First-principles data

r2SCAN meta-GGA run on CuZn2AlS4 (101) (space group I-42m) (remark: on (101), next to S and Zn) finished: energy barrier for H2 dissociation from the molecularly adsorbed state (r²SCAN) = 0.45 eV, kinetic barrier to dissociative adsorption of H2 gas with the r2SCAN meta-GGA = 0.34 eV, H2 dissociation TS energy (r2SCAN) = 0.34 eV